First-principles data

TlFeS2 (space group I-4m2) by r2SCAN+rVV10 => electron density-of-states effective mass 1.78 m0, electron effective mass in the lightest direction 1.17 m0, m*e along the heaviest axis 7.37 m0, CB to CB+1 separation ΔE at the CBM k-point 0.21 eV, m*_DOS,h 2.81 m0, hole effective mass in the lightest direction 0.76 m0
Mg5SiSb2 (space group R-3m) by r2SCAN+rVV10 => electron density-of-states effective mass 1.41 m0, electron effective mass in the lightest direction 0.20 m0, m*e along the heaviest axis 29.92 m0, CB to CB+1 separation ΔE at the CBM k-point 0.33 eV, m*_DOS,h 0.51 m0, hole effective mass in the lightest direction 0.13 m0
Pb2SnGeS4 (space group Cm) by r²SCAN => electron density-of-states effective mass 0.51 m0, electron effective mass in the lightest direction 0.11 m0, m*e along the heaviest axis 1.34 m0, CB to CB+1 separation ΔE at the CBM k-point 2.04 eV, m*_DOS,h 2.05 m0, hole effective mass in the lightest direction 0.52 m0
Tl2TiO3 (space group Cmcm) by r²SCAN => electron density-of-states effective mass 1.46 m0, electron effective mass in the lightest direction 0.43 m0, m*e along the heaviest axis 0.75 m0, CB to CB+1 separation ΔE at the CBM k-point 0.52 eV, m*_DOS,h 1.40 m0, hole effective mass in the lightest direction 0.88 m0
BaAgCuGeSe4 (space group I-4) by r²SCAN => electron density-of-states effective mass 0.18 m0, electron effective mass in the lightest direction 0.15 m0, m*e along the heaviest axis 0.27 m0, CB to CB+1 separation ΔE at the CBM k-point 2.26 eV, m*_DOS,h 1.18 m0, hole effective mass in the lightest direction 0.96 m0
Ca3In2P4 (space group Pnnm) by r2SCAN+rVV10 => electron density-of-states effective mass 0.72 m0, electron effective mass in the lightest direction 0.16 m0, m*e along the heaviest axis 1.69 m0, CB to CB+1 separation ΔE at the CBM k-point 0.08 eV, m*_DOS,h 0.44 m0, hole effective mass in the lightest direction 0.18 m0
ScSI (space group Pmmn) by r2SCAN+D4 => electron density-of-states effective mass 5.70 m0, smallest splitting between the lowest and next conduction bands near the conduction band minimum 0.00 eV, electron effective mass in the lightest direction 0.85 m0, m*e along the heaviest axis 6.19 m0, CB to CB+1 separation ΔE at the CBM k-point 0.61 eV, m*_DOS,h 0.66 m0
GaSeCl (space group Pnnm) by r2SCAN+D4 => electron density-of-states effective mass 0.35 m0, smallest splitting between the lowest and next conduction bands near the conduction band minimum 0.33 eV, electron effective mass in the lightest direction 0.21 m0, m*e along the heaviest axis 0.57 m0, CB to CB+1 separation ΔE at the CBM k-point 0.54 eV, m*_DOS,h 5.65 m0